First-principles data

CdTe in F-43m, No. 216, migration of the bromine interstitial, zinc-blende, singly negative
functional: HSE06
migration barrier for 3D percolation: 0.74 eV

AlAs, Hf migration by the interstitial mechanism, zinc-blende, charge +1, unpaired electrons: 3
functional: r2SCAN
remark: If the spin changes on the way, to 1 unpaired electrons, the barrier in r2SCAN could be as low as 1.39 eV
migration energy E_m for 3D transport: 2.07 eV

YOF, migration of the carbon interstitial, rhombohedral, doubly negative
functional: HSE06
remark: At the highest saddle the closed shell isn't the lowest electronic state; this method missed its lab check
energy barrier for diffusion within the (0 0 1) plane: 2.47 eV

B1 CaSe, V_Ca migration, ion charge: 2, path: the easiest
functional: HSE06 on a learned potential's paths
activation energy for migration: 1.74 eV

Ga2O3, C migration by the interstitial mechanism, β-phase, charge 0
functional: CCSD(T) embedded in RPA+
remark: this method missed its lab check
E_m along [0 1 0]: 1.86 eV

GaP in F-43m, No. 216, migration of the boron interstitial, zinc-blende, singly negative
functional: HSE06
migration barrier for 3D percolation: 0.91 eV

InGaAs2 in P-4m2, Zn migration by the interstitial mechanism, ordered zinc-blende, charge +2
functional: r2SCAN
migration energy barrier E_m parallel to the (0 0 1) plane: 0.72 eV
upper limit on E_mig for 3D diffusion: 0.78 eV

Al2O3, N migration by the vacancy mechanism, θ-phase, on O's site, paired with a vacancy of O, charge -1
functional: HSE06
remark: At the highest saddle the closed shell isn't the lowest electronic state; this method missed its lab check
E_m along [0 1 0]: 4.87 eV

CaF2, H migration by the interstitial mechanism, fluorite-type, charge -1
functional: RPA+ on HSE06's orbitals
remark: this method missed its lab check
migration energy E_m for 3D transport: 0.63 eV

SrTiO3 in I4/mcm, No. 140, migration of the hafnium interstitial, tetragonal, net charge +4
functional: HSE06
migration barrier for 3D percolation: 3.12 eV

GaAs in F-43m, No. 216, gallium-vacancy-assisted migration of gallium-site germanium, zinc-blende, doubly negative
functional: HSE06
migration barrier for 3D percolation: 2.37 eV
highest solute-jump saddle-point energy E_sp: 2.37 eV

Y2Mo4O15 in P21/c, No. 14, V_Y migration, ion charge: 3, path: the easiest
functional: r²SCAN on a learned potential's paths
remark: The barrier in all three directions came out 0.31 eV below that of the easiest path, which can't be so. The two calculations each had a search of their own, and differ in their size corrections or in the hops that they took to DFT, so both are that unsure
activation energy for migration: 2.76 eV

BaTbAgTe3 in Cmcm, No. 63, migration of the silver interstitial, ion charge: 1, path: the easiest
functional: HSE06 on a learned potential's paths
activation energy for migration: 0.70 eV

SiC, carbon-vacancy-assisted migration of carbon-site nitrogen, 4H, singly negative
functional: RPA+ on r²SCAN's orbitals
remark: this method missed its lab check
energy barrier for diffusion within the (0 0 1) plane: 3.86 eV

TaN in P-6m2, No. 187, tantalum-vacancy-assisted migration of tantalum-site titanium, WC-type
functional: r2SCAN
migration energy barrier E_m parallel to the (0 0 1) plane: 3.67 eV
highest solute-jump saddle-point energy E_sp: 2.81 eV
upper limit on E_mig for 3D diffusion: 4.22 eV

Si2N2O in Cmc21, No. 36, migration of the silver interstitial, orthorhombic, singly positive
functional: HSE06
E_m along [0 0 1]: 0.64 eV

AlN in P63mc, Be migration by the vacancy mechanism, wurtzite, on Al's site, paired with a vacancy of Al, charge -4
functional: r2SCAN
remark: The guest and the vacancy have formal charges of one sign, so they may repel, and be kept together only by the definition
migration energy barrier E_m parallel to the (0 0 1) plane: 2.15 eV
highest solute-jump saddle-point energy E_sp: 1.80 eV
upper limit on E_mig for 3D diffusion: 2.45 eV

HfSiO4 in I41/amd, No. 141, oxygen-vacancy-assisted migration of oxygen-site sulfur, zircon-type, doubly positive
functional: HSE06
migration barrier for 3D percolation: 2.51 eV